Computed values

Measurements on Bi (R-3m) find a heat capacity of 25.5 J/(mol K) (rhombohedral, 298 K). At the r2SCAN+rVV10, quasi-harmonic to first order, at constant pressure, with the electrons' part, if any level, rhombohedral Bi in R-3m shows a heat capacity at constant pressure at 300 K by r2SCAN of 25.0 J/(mol K). At the PBEsol+DMFT level, CoGe in Pnma (-2% biaxial strain in the (010) plane) shows an electronic heat capacity coefficient γ of 5.106 mJ/(mol K²). According to r2SCAN+rVV10, La10As3Se7 in C2/m has an energy above hull of 1 meV/atom, a cohesive energy of 5.70 eV/atom, a states at Fermi level of 0.46 per eV per atom, an unenhanced Sommerfeld coefficient of 21.6 mJ/(mol K²) and a density of 6.31 g/cm³. At the PBEsol+DMFT level, FeCoRh2As4 in Cc shows an electronic heat capacity coefficient γ of 14.672 mJ/(mol K²). At the r2SCAN level, Ir6Sn5B2 in P-62m shows an energy above hull of 0.0 meV/atom, a cohesive energy of 5.80 eV/atom, a states at Fermi level of 0.19 per eV per atom, an unenhanced Sommerfeld coefficient of 5.9 mJ/(mol K²), a density of 13.69 g/cm³ and a formation energy with spin-orbit coupling of -0.276 eV/atom. According to PBEsol+DMFT, Co2Ni2In2BiSb in Pm has an electronic heat capacity coefficient γ of 15.568 mJ/(mol K²). At the r2SCAN level, UPdGa5 in P4/mmm shows an energy above hull of 0.0 meV/atom, a cohesive energy of 3.85 eV/atom, a states at Fermi level of 0.42 per eV per atom, an unenhanced Sommerfeld coefficient of 7.00 mJ/(mol K²), a density of 8.95 g/cm³ and a formation energy with spin-orbit coupling of -0.459 eV/atom. Measurements on HfO2 (phase not stated) find a standard entropy of 14.18 cal/(mol K) (298 K). At the r2SCAN, harmonic level, cotunnite HfO2 shows a ratio of the lowest phonon gap's upper edge to its lower (1 if there is no gap) by r2SCAN of 1, a zero-point energy by r2SCAN of 70.0 meV per atom, a vibrational entropy at 298 K by r2SCAN of 55.8 J/(mol K) and a harmonic heat capacity per volume at 298 K by r2SCAN of 3.11 MJ/(m³·K). According to r2SCAN, Sc2ZrZn3 in P-3m1 has an energy above hull of 17 meV/atom, a cohesive energy of 3.39 eV/atom, a states at Fermi level of 0.65 per eV per atom, an unenhanced Sommerfeld coefficient of 9.24 mJ/(mol K²) and a density of 5.67 g/cm³. According to PBEsol+DMFT, BaCoIn3 in Pm-3m has an electronic heat capacity coefficient γ of 6.580 mJ/(mol K²). At the PBEsol+DMFT level, Sc6RuIr4 in Immm shows an electronic heat capacity coefficient γ of 12.83 mJ/(mol K²). At the PBEsol+DMFT level, MgNbCu4 in F-43m (on the lattice of MgHfCu4) shows an electronic heat capacity coefficient γ of 16.224 mJ/(mol K²). At the r2SCAN level, Ba2Au7Al in P-4m2 shows an energy above hull of 111 meV/atom, a cohesive energy of 3.69 eV/atom, a states at Fermi level of 0.34 per eV per atom, an unenhanced Sommerfeld coefficient of 7.9 mJ/(mol K²), a density of 11.55 g/cm³ and a formation energy with spin-orbit coupling of -0.528 eV/atom. At the r2SCAN level, VPdPt14 in P4/mmm shows an energy above hull of 18 meV/atom, a cohesive energy of 5.67 eV/atom, a states at Fermi level of 1.37 per eV per atom, an unenhanced Sommerfeld coefficient of 51.7 mJ/(mol K²), a density of 19.83 g/cm³ and a formation energy with spin-orbit coupling of -0.149 eV/atom. According to r2SCAN, La(SeO4)F in C2/m has an isochoric heat capacity (50 K) of 35.7 J/(mol K), an isochoric heat capacity (100 K) of 72.1 J/(mol K), an isochoric heat capacity (200 K) of 113.4 J/(mol K), an isochoric heat capacity (298 K) of 134.4 J/(mol K), an isochoric heat capacity (600 K) of 160.3 J/(mol K) and an isochoric heat capacity (1000 K) of 168.7 J/(mol K). According to PBEsol+DMFT, VAu in P4/nmm (on the lattice of TiAu) has an electronic heat capacity coefficient γ of 23.36 mJ/(mol K²). According to r2SCAN, Ca2PtCu3Al4 in P-4m2 has an energy above hull of 87 meV/atom, a cohesive energy of 4.06 eV/atom, a states at Fermi level of 0.44 per eV per atom, an unenhanced Sommerfeld coefficient of 10.4 mJ/(mol K²), a density of 5.30 g/cm³ and a formation energy with spin-orbit coupling of -0.468 eV/atom. At the PBEsol+DMFT level, Sr2Fe2Bi2N in C2/m (remark: not the ground state) shows an electronic heat capacity coefficient γ of 38.822 mJ/(mol K²). According to PBEsol+DMFT, ZrTa2Ru in P4mm has an electronic heat capacity coefficient γ of 7.100 mJ/(mol K²). At the r2SCAN level, FePt9Sn2 in P4/mmm shows an energy above hull of 7 meV/atom, a cohesive energy of 5.55 eV/atom, a states at Fermi level of 0.44 per eV per atom, an unenhanced Sommerfeld coefficient of 12.4 mJ/(mol K²), a density of 17.99 g/cm³ and a formation energy with spin-orbit coupling of -0.321 eV/atom. At the r2SCAN+U level, Ni4Ta2O9 in P-3c1 shows a vibrational entropy (50 K) of 15 J/(mol K), a vibrational entropy (100 K) of 63 J/(mol K), a vibrational entropy (200 K) of 180 J/(mol K), a vibrational entropy (298 K) of 284 J/(mol K), a vibrational entropy (600 K) of 508 J/(mol K) and a vibrational entropy (1000 K) of 692 J/(mol K). According to r2SCAN, Co2RhSe4 in P-1 has an energy above hull of 42 meV/atom, a cohesive energy of 3.94 eV/atom, a states at Fermi level of 0.35 per eV per atom, an unenhanced Sommerfeld coefficient of 5.67 mJ/(mol K²) and a density of 7.25 g/cm³. At the r2SCAN level, Sc2HfZn2 in Cmcm shows an energy above hull of 83 meV/atom, a cohesive energy of 3.71 eV/atom, a states at Fermi level of 0.92 per eV per atom, an unenhanced Sommerfeld coefficient of 10.85 mJ/(mol K²), a density of 6.92 g/cm³ and a formation energy with spin-orbit coupling of -0.244 eV/atom. At the PBEsol+DMFT level, TiZn2Ge in P4/mmm (on the lattice of HfZn2Ge) shows an electronic heat capacity coefficient γ of 4.436 mJ/(mol K²).